Compound; Space group; Case; Functional; Result
GaScO3; C2/c; temperature: 600 K; r2SCAN; "lattice component of thermal conductivity (κ_l) 7.1 W/(m·K); lattice thermal conductivity without isotope scattering 7.1 W/(m·K); lattice thermal conductivity including grain-boundary scattering (100 nm grains) 4.9 W/(m·K); thermal diffusivity α (lattice only) 2.2 mm²/s; C_V per unit volume 3.24 MJ/(m³ K); heat-capacity-weighted relative anharmonic linewidth (% of phonon frequency) 2.5"
GaNd3O6; Cmc21; temperature: 300 K; r2SCAN; "lattice component of thermal conductivity (κ_l) 4.7 W/(m·K); lattice thermal conductivity without isotope scattering 4.7 W/(m·K); lattice thermal conductivity including grain-boundary scattering (100 nm grains) 2.9 W/(m·K); thermal diffusivity α (lattice only) 2.1 mm²/s; C_V per unit volume 2.25 MJ/(m³ K); heat-capacity-weighted relative anharmonic linewidth (% of phonon frequency) 2.1"
V3NbO8; Cm; temperature: 300 K; r²SCAN+U; "phononic part of the thermal conductivity for heat flow along the crystallographic a axis 5.2 W/(m·K); lattice thermal conductivity along the b axis 8.6 W/(m·K); κ_lat (c axis) 5.4 W/(m·K)"
BaSiO3; C2/c; temperature: 600 K; r2SCAN; "phononic part of the thermal conductivity for heat flow along the crystallographic a axis 1.4 W/(m·K); lattice thermal conductivity along the b axis 1.4 W/(m·K); κ_lat (c axis) 1.6 W/(m·K)"
WLu2O6; P2/c; temperature: 600 K; r2SCAN; "lattice component of thermal conductivity (κ_l) 2.8 W/(m·K); lattice thermal conductivity without isotope scattering 2.8 W/(m·K); lattice thermal conductivity including grain-boundary scattering (100 nm grains) 2.3 W/(m·K); thermal diffusivity α (lattice only) 0.87 mm²/s; C_V per unit volume 3.21 MJ/(m³ K); heat-capacity-weighted relative anharmonic linewidth (% of phonon frequency) 4.3"
HfY2O5; Cmcm; temperature: 300 K; r2SCAN; "phononic part of the thermal conductivity for heat flow along the crystallographic a axis 11 W/(m·K); lattice thermal conductivity along the b axis 7.3 W/(m·K); κ_lat (c axis) 12 W/(m·K)"
BaZnO2; P3121; at 300 K; r2SCAN; "lattice component of thermal conductivity (κ_l) 2.8 W/(m·K); lattice thermal conductivity without isotope scattering 2.9 W/(m·K); lattice thermal conductivity including grain-boundary scattering (100 nm grains) 1.9 W/(m·K); thermal diffusivity α (lattice only) 1.3 mm²/s; C_V per unit volume 2.14 MJ/(m³ K); heat-capacity-weighted relative anharmonic linewidth (% of phonon frequency) 3.2"
ZnCo2SbO6; P1; at 300 K; r²SCAN+U; "lattice component of thermal conductivity (κ_l) 6.2 W/(m·K); lattice thermal conductivity without isotope scattering 6.3 W/(m·K); lattice thermal conductivity including grain-boundary scattering (100 nm grains) 4.2 W/(m·K); thermal diffusivity α (lattice only) 2.1 mm²/s; C_V per unit volume 3.01 MJ/(m³ K); heat-capacity-weighted relative anharmonic linewidth (% of phonon frequency) 2.0"
CaCoP2O7; P-1; at 600 K; r²SCAN+U; "lattice component of thermal conductivity (κ_l) 1.5 W/(m·K); lattice thermal conductivity without isotope scattering 1.5 W/(m·K); lattice thermal conductivity including grain-boundary scattering (100 nm grains) 1.4 W/(m·K); thermal diffusivity α (lattice only) 0.47 mm²/s; C_V per unit volume 3.13 MJ/(m³ K); heat-capacity-weighted relative anharmonic linewidth (% of phonon frequency) 7.1"
vacancy-ordered double perovskite PtCs2I6; -; temperature: 300 K; r²SCAN+rVV10; "lattice component of thermal conductivity (κ_l) 0.33 W/(m·K); lattice thermal conductivity without isotope scattering 0.33 W/(m·K); lattice thermal conductivity including grain-boundary scattering (100 nm grains) 0.28 W/(m·K); thermal diffusivity α (lattice only) 0.32 mm²/s; C_V per unit volume 1.01 MJ/(m³ K); heat-capacity-weighted relative anharmonic linewidth (% of phonon frequency) 6.3"
rutile SnO2; P42/mnm; temperature: 600 K; r2SCAN; "lattice component of thermal conductivity (κ_l) 20 W/(m·K); lattice thermal conductivity without isotope scattering 20 W/(m·K); lattice thermal conductivity including grain-boundary scattering (100 nm grains) 13 W/(m·K); thermal diffusivity α (lattice only) 6.3 mm²/s; C_V per unit volume 3.14 MJ/(m³ K); heat-capacity-weighted relative anharmonic linewidth (% of phonon frequency) 1.7"
Sn2CdMgP4; I-4; temperature: 600 K; r²SCAN+rVV10; "lattice component of thermal conductivity (κ_l) 6.2 W/(m·K); lattice thermal conductivity without isotope scattering 6.3 W/(m·K); lattice thermal conductivity including grain-boundary scattering (100 nm grains) 2.9 W/(m·K); thermal diffusivity α (lattice only) 3.8 mm²/s; C_V per unit volume 1.61 MJ/(m³ K); heat-capacity-weighted relative anharmonic linewidth (% of phonon frequency) 1.5"
Sr3SiP4; Pnma; at 300 K; r2SCAN; "lattice component of thermal conductivity (κ_l) 1.8 W/(m·K); lattice thermal conductivity without isotope scattering 1.8 W/(m·K); lattice thermal conductivity including grain-boundary scattering (100 nm grains) 1.3 W/(m·K); thermal diffusivity α (lattice only) 1.2 mm²/s; C_V per unit volume 1.53 MJ/(m³ K); heat-capacity-weighted relative anharmonic linewidth (% of phonon frequency) 1.9"
weberite-type Na2Te2O7; -; temperature: 300 K; r2SCAN; "lattice component of thermal conductivity (κ_l) 2.9 W/(m·K); lattice thermal conductivity without isotope scattering 2.9 W/(m·K); lattice thermal conductivity including grain-boundary scattering (100 nm grains) 2.3 W/(m·K); thermal diffusivity α (lattice only) 1.1 mm²/s; C_V per unit volume 2.54 MJ/(m³ K); heat-capacity-weighted relative anharmonic linewidth (% of phonon frequency) 3.4"
BeCdSe2; Pmc21; temperature: 300 K; r2SCAN; "phononic part of the thermal conductivity for heat flow along the crystallographic a axis 9.9 W/(m·K); lattice thermal conductivity along the b axis 7.3 W/(m·K); κ_lat (c axis) 7.5 W/(m·K)"
Ga2TeSeS; Cc; temperature: 600 K; r²SCAN+rVV10; "lattice component of thermal conductivity (κ_l) 2.0 W/(m·K); lattice thermal conductivity without isotope scattering 2.1 W/(m·K); lattice thermal conductivity including grain-boundary scattering (100 nm grains) 1.4 W/(m·K); thermal diffusivity α (lattice only) 1.3 mm²/s; C_V per unit volume 1.54 MJ/(m³ K); heat-capacity-weighted relative anharmonic linewidth (% of phonon frequency) 2.8"
EuIBr; Pnma; temperature: 600 K; r²SCAN+rVV10; "lattice component of thermal conductivity (κ_l) 0.46 W/(m·K); lattice thermal conductivity without isotope scattering 0.46 W/(m·K); lattice thermal conductivity including grain-boundary scattering (100 nm grains) 0.44 W/(m·K); thermal diffusivity α (lattice only) 0.36 mm²/s; C_V per unit volume 1.29 MJ/(m³ K); heat-capacity-weighted relative anharmonic linewidth (% of phonon frequency) 7.8"
SmRbSe2; R-3m; temperature: 300 K; r²SCAN+rVV10; "lattice component of thermal conductivity (κ_l) 3.3 W/(m·K); lattice thermal conductivity without isotope scattering 3.4 W/(m·K); lattice thermal conductivity including grain-boundary scattering (100 nm grains) 2.5 W/(m·K); thermal diffusivity α (lattice only) 2.5 mm²/s; C_V per unit volume 1.29 MJ/(m³ K); heat-capacity-weighted relative anharmonic linewidth (% of phonon frequency) 1.2"
SnBSe3; P1; temperature: 300 K; r²SCAN+rVV10; "lattice component of thermal conductivity (κ_l) 1.1 W/(m·K); lattice thermal conductivity without isotope scattering 1.1 W/(m·K); lattice thermal conductivity including grain-boundary scattering (100 nm grains) 0.78 W/(m·K); thermal diffusivity α (lattice only) 0.75 mm²/s; C_V per unit volume 1.47 MJ/(m³ K); heat-capacity-weighted relative anharmonic linewidth (% of phonon frequency) 2.8"
Sr3Al2N4; Pnna; at 300 K; r2SCAN; "lattice component of thermal conductivity (κ_l) 3.7 W/(m·K); lattice thermal conductivity without isotope scattering 3.8 W/(m·K); lattice thermal conductivity including grain-boundary scattering (100 nm grains) 3.0 W/(m·K); thermal diffusivity α (lattice only) 1.8 mm²/s; C_V per unit volume 2.05 MJ/(m³ K); heat-capacity-weighted relative anharmonic linewidth (% of phonon frequency) 1.8"
CaAl2O4; P63; at 600 K; r2SCAN; "lattice component of thermal conductivity (κ_l) 1.9 W/(m·K); lattice thermal conductivity without isotope scattering 1.9 W/(m·K); lattice thermal conductivity including grain-boundary scattering (100 nm grains) 1.8 W/(m·K); thermal diffusivity α (lattice only) 0.65 mm²/s; C_V per unit volume 2.89 MJ/(m³ K); heat-capacity-weighted relative anharmonic linewidth (% of phonon frequency) 4.8"
Ag2AlBO4; I-4; at 300 K; r2SCAN; "lattice component of thermal conductivity (κ_l) 2.8 W/(m·K); lattice thermal conductivity without isotope scattering 2.8 W/(m·K); lattice thermal conductivity including grain-boundary scattering (100 nm grains) 2.4 W/(m·K); thermal diffusivity α (lattice only) 1.0 mm²/s; C_V per unit volume 2.65 MJ/(m³ K); heat-capacity-weighted relative anharmonic linewidth (% of phonon frequency) 3.4"
PdCaP2O7; Imma; temperature: 300 K; r2SCAN; "phononic part of the thermal conductivity for heat flow along the crystallographic a axis 4.2 W/(m·K); lattice thermal conductivity along the b axis 3.2 W/(m·K); κ_lat (c axis) 3.9 W/(m·K)"
Ti2ZnLa2O8; P-4m2; temperature: 600 K; r2SCAN; "lattice component of thermal conductivity (κ_l) 3.5 W/(m·K); lattice thermal conductivity without isotope scattering 3.5 W/(m·K); lattice thermal conductivity including grain-boundary scattering (100 nm grains) 2.8 W/(m·K); thermal diffusivity α (lattice only) 1.2 mm²/s; C_V per unit volume 2.91 MJ/(m³ K); heat-capacity-weighted relative anharmonic linewidth (% of phonon frequency) 6.0"
SnSm2S5; Pbam; temperature: 300 K; r2SCAN; "phononic part of the thermal conductivity for heat flow along the crystallographic a axis 2.4 W/(m·K); lattice thermal conductivity along the b axis 3.2 W/(m·K); κ_lat (c axis) 4.6 W/(m·K)"
MgTiNi2Sb2; I-42d; at 600 K; r2SCAN; "phononic part of the thermal conductivity for heat flow along the crystallographic a axis 5.2 W/(m·K); lattice thermal conductivity along the b axis 5.2 W/(m·K); κ_lat (c axis) 5.0 W/(m·K)"
SnRb4O4; P-1; temperature: 300 K; r2SCAN; "phononic part of the thermal conductivity for heat flow along the crystallographic a axis 0.90 W/(m·K); lattice thermal conductivity along the b axis 0.73 W/(m·K); κ_lat (c axis) 0.81 W/(m·K)"
CaAsP; Pm; at 600 K; r2SCAN; "lattice component of thermal conductivity (κ_l) 2.1 W/(m·K); lattice thermal conductivity without isotope scattering 2.1 W/(m·K); lattice thermal conductivity including grain-boundary scattering (100 nm grains) 1.7 W/(m·K); thermal diffusivity α (lattice only) 1.1 mm²/s; C_V per unit volume 1.87 MJ/(m³ K); heat-capacity-weighted relative anharmonic linewidth (% of phonon frequency) 3.7"
RhScCa3O6; R-3c; temperature: 600 K; r2SCAN; "phononic part of the thermal conductivity for heat flow along the crystallographic a axis 2.1 W/(m·K); lattice thermal conductivity along the b axis 2.1 W/(m·K); κ_lat (c axis) 4.1 W/(m·K)"
NiMg2O3; C2/m; temperature: 300 K; r²SCAN+U; "phononic part of the thermal conductivity for heat flow along the crystallographic a axis 26 W/(m·K); lattice thermal conductivity along the b axis 23 W/(m·K); κ_lat (c axis) 25 W/(m·K)"
Na5AmO6; C2/m; at 300 K; r2SCAN; "phononic part of the thermal conductivity for heat flow along the crystallographic a axis 2.5 W/(m·K); lattice thermal conductivity along the b axis 2.5 W/(m·K); κ_lat (c axis) 2.8 W/(m·K)"
GaPdF6; P-1; temperature: 300 K; r2SCAN; "lattice component of thermal conductivity (κ_l) 9.7 W/(m·K); lattice thermal conductivity without isotope scattering 9.7 W/(m·K); lattice thermal conductivity including grain-boundary scattering (100 nm grains) 6.8 W/(m·K); thermal diffusivity α (lattice only) 3.4 mm²/s; C_V per unit volume 2.85 MJ/(m³ K); heat-capacity-weighted relative anharmonic linewidth (% of phonon frequency) 2.7"